Computed values

Mg9Sb2Te6 (No. 111) by r2SCAN+rVV10 => magnetic moment 0.00 μB/formula unit
Ge2AsS2 (No. 12) by vdW-DF-cx => magnetic moment 0.00 μB per formula unit
CuMg5O6 (No. 12) by HSE06 => net moment 0.00 μB per formula unit
Gd2Ni2O5 (No. 123) by r2SCAN+U => magnetic moment per formula unit 0.00 μB
Ca3SbBO3 (No. 194) by HSE06 => magnetic moment 0.00 μB/formula unit
VRuIr2O8 (No. 71) by LDA (remark: another spin order may be lower) => total spin moment 0.56 μB per formula unit
YNiAsO (No. 129) by r2SCAN => total magnetic moment per formula unit 0.00 μB
Ca3AuSb2 (No. 62) by r2SCAN+rVV10 => magnetic moment 0.89 μB/formula unit
copper titanate (No. 2) by r2SCAN => total spin moment 0.00 μB/formula unit
CaLu2O4 (No. 91) by r2SCAN => net magnetic moment 0.00 μB/formula unit
LiPr2S3H (No. 71) by v2-sregTM (remark: another spin order may be lower) => magnetic moment 4.00 μB/formula unit
TlPbCo2Br8 (No. 148) by r2SCAN+U+rVV10 => net magnetic moment per formula unit 6.28 μB
Co12Zn3InN3 (No. 166) by r2SCAN => magnetic moment per formula unit 14.46 μB
CuSb2Xe4F20 (No. 82) by r2SCAN+U+rVV10 => total spin moment 1.00 μB/formula unit
Ni3FeO4 (No. 12) by r2SCAN+U => total magnetic moment 0.00 μB per formula unit
awaruite (Ni3Fe) by optPBE-vdW => total magnetic moment 4.60 μB per formula unit
HfFeCo (No. 74) by r2SCAN => total magnetic moment per formula unit 2.91 μB
VTc2Ga (No. 225) by r2SCAN+rVV10 => net moment 0.00 μB per formula unit
GaCrWO6 (No. 60) by r2SCAN+U => total spin moment 0.00 μB per formula unit
RbPdUS3 (No. 63) by r2SCAN+rVV10 => total spin moment per formula unit 0.00 μB
Ba2Bi (No. 139) by r2SCAN+rVV10 => magnetic moment 0.00 μB/formula unit
Ni(O2)F (No. 20) by r2SCAN+U => net magnetic moment 1.0 μB/formula unit
CoPd2Ni (P4/mmm) by BLYP => total magnetic moment 3.30 μB/formula unit
In4GaP5 (No. 82) by r2SCAN => total magnetic moment 0.00 μB/formula unit